| compound | symmetry | functional | remark | result |
|---|---|---|---|---|
| CsDyMgSe3 | Cmcm | HSE | 4f levels left out | calculated minimum vertical gap between the valence and conduction bands 3.40 eV; calculated band gap in the presence of spin-orbit coupling 3.20 eV |
| EuMg2Bi2 | P-3m1 | r2SCAN+rVV10 | - | lattice vibrational free energy at 50 K 22 meV atom⁻¹; lattice vibrational free energy at 100 K 15 meV atom⁻¹; lattice vibrational free energy at 200 K -12 meV atom⁻¹; lattice vibrational free energy at 298 K -51 meV atom⁻¹; lattice vibrational free energy at 600 K -213 meV atom⁻¹; lattice vibrational free energy at 1000 K -487 meV atom⁻¹ |